Simulation summary

According to an optimally tuned hybrid (PBE-based), Al2SiTe (I-42d) has a tuned short-range exact-exchange mixing parameter of 23.6 % and a position variance ⟨r²⟩ − ⟨r⟩² of the tuning Wannier function of 3.99 Å².
At the an optimally tuned hybrid (PBE-based) level, scheelite-type yttrium orthovanadate shows a tuned short-range exact-exchange mixing parameter of 21.0 % and a position variance ⟨r²⟩ − ⟨r⟩² of the tuning Wannier function of 1.07 Å².